monoclinic NiCo2Se4 in C2/m, (001) surface, 5.3 Å film
functional: PBEsol+DMFT
electronic heat capacity coefficient: 22.603 mJ/(mol K²)